Simulation summary

compound & space group & case & method & remark & result \\
\hline
amorphous Sc2O3 & - & Cl on O's site, mean over sites & r2SCAN & the same calculation in HSE06 failed its lab check; a learned potential made the glass & ε(1+/0) − Ev 3.88 eV; ε(0/1-) − Ev 4.13 eV; ε(1+/1-) − Ev 4.00 eV \\
Ti4Lu2O11 & #15 & point defect Ti_i & HSE06 & - & ε(4+/3+) − Ev 3.32 eV; Ec − ε(4+/3+) 1.49 eV; ε(3+/2+) − Ev 3.74 eV; Ec − ε(3+/2+) 1.07 eV; ε(2+/0) − Ev 4.24 eV; Ec − ε(2+/0) 0.56 eV \\